Calculated properties

Crystal	Space group	Functional	Energy above hull [meV/atom]	Density [g/cm³]
La3TiO6	Cmc21	r²SCAN+U	75	5.76